r2SCAN+rVV10 predicts that rutile O2Ti has a magnetic moment per formula unit of 0.00 μB. DFT-r2SCAN predicts that Br4ClO3Y [Pc] has a magnetic moment per formula unit of 0.00 μB. vdW-DF-cx predicts that HfS3SeV [P3m1] (remark: another spin order may be lower) has a net magnetic moment of 1.01 μB per formula unit. DFT-r2SCAN predicts that Cr2Cs2HfInSe8 [C2/m] has a total spin moment of 0.00 μB per formula unit. DFT-r2SCAN predicts that FeSc [Fd-3m] has a total spin moment of 1.65 μB per formula unit. DFT-r2SCAN gives Pt3SiSr3 [Pmmn] a net magnetic moment of 0.00 μB/formula unit. DFT-r2SCAN predicts that Fe3Ir3Nb2Ni3V [P-1] (remark: doubtful; another spin order may be lower) has a total spin moment of 5.39 μB per formula unit. DFT-r2SCAN gives AuLaSn [F-43m] a magnetic moment of 0.00 μB per formula unit. AM05 gives MnWV4 [F-43m] (remark: another spin order may be lower) a total magnetic moment per formula unit of 1.67 μB. DFT-r2SCAN gives As3Mn4Sb [P-6m2] a magnetic moment per formula unit of 14.83 μB. DFT-r2SCAN predicts that CaScAsSe [R3m] has a total magnetic moment of 0.00 μB per formula unit. r2SCAN+rVV10 predicts that Cu4S5 [I-42m] has a total spin moment per formula unit of 0.00 μB. DFT-r2SCAN predicts that tetragonal double perovskite FeNbO6Sr2 (remark: not the ground state) has a magnetic moment of 5.0 μB/formula unit. DFT-r2SCAN gives Pt2Au4Al [I4/mmm] a total spin moment of 0.00 μB per formula unit. DFT-PBEsol predicts that AgAl2Co [P-3m1] (remark: another spin order may be lower) has a magnetic moment of 0.64 μB per formula unit. PBE0 gives RbSc2TaO6 [R-3] a total spin moment of 0.00 μB/formula unit. DFT-r2SCAN predicts that ScRu2Si2 [P4/nmm] has a total spin moment of 0.00 μB/formula unit. DFT-r2SCAN predicts that TaMoCo [P3m1] (remark: another spin order may be lower) has a total spin moment per formula unit of 1.49 μB. DFT-r2SCAN predicts that O4Pt2Ra [P-1] (remark: the magnetic order is undecided) has a net magnetic moment of 0.25 μB per formula unit. DFT-PBEsol gives Ni3Pt4Cu [P4/mmm] (remark: another spin order may be lower) a magnetic moment per formula unit of 3.23 μB. r2SCAN+rVV10 gives Pb6Te7Tl2 [Fm-3m] a magnetic moment per formula unit of 0.00 μB. r2SCAN+U+rVV10 predicts that LiNiF6 [R-3] has a total magnetic moment per formula unit of 1.00 μB. r2SCAN+rVV10 predicts that F2HgTa3Ti2 [Cm] has a magnetic moment of 0.00 μB/formula unit. DFT-r2SCAN predicts that CrNi9Ti2 [P4/mmm] has a total magnetic moment per formula unit of 2.5 μB.